DFT results

Calculations on the platinum gallium iodide PtGaI7 in Cm, No. 8 with r²SCAN+D4 yield a net magnetic moment of 0.00 μB/formula unit.
With r2SCAN, we obtain for Ba6In2Al10O23(O2) in C2 a net magnetic moment of 0.00 μB/formula unit.
Calculations on the cesium iridium sulfide Cs4IrS4 in C2/m, No. 12 with optB88-vdW (remark: not the ground state) yield a net magnetic moment of 3.00 μB/formula unit.
With r2SCAN, we obtain for the La-Pt-Ag compound La4Pt3Ag in Pmm2, No. 25 a net magnetic moment of 0.00 μB/formula unit.
Calculations on the iron boride FeB4 in P63/mmc, No. 194 with r2SCAN yield a net magnetic moment of 1.10 μB/formula unit.
Calculations on the Tm-Au-In compound Tm2Au2In in P4/mbm, No. 127 with r2SCAN (remark: 4f moments left out) yield a net magnetic moment of 0.00 μB/formula unit.
With r2SCAN, we obtain for the cesium hafnium tantalum nitride CsHf5Ta2N8 in P-6m2, No. 187 a net magnetic moment of 0.00 μB/formula unit.
With HSE06, we obtain for CsCuTe3 in C2/c a net magnetic moment of 0.00 μB/formula unit.
Calculations on the lithium manganese rhodium antimonide LiMn2Rh5Sb2 in R3m, No. 160 with r2SCAN yield a net magnetic moment of 10.15 μB/formula unit.
Calculations on In4Ni4Co4Zr3Hf in P-43m, No. 215 with mBEEF (remark: another spin order may be lower) yield a net magnetic moment of 7.94 μB/formula unit.
Calculations on the titanium niobium nitride Ti13Nb3N16 in Pm-3m, No. 221 with r2SCAN yield a net magnetic moment of 0.00 μB/formula unit.
With r²SCAN0, we obtain for the europium indium arsenide EuIn2As2 in P63/mmc, No. 194 (remark: in its own antiferromagnetic order) a net magnetic moment of 0.00 μB/formula unit.